DFT results

crystal	symmetry	method	theoretical VBM–CBM gap [eV]
RhBe3N3	P63/mmc	HSE	2.57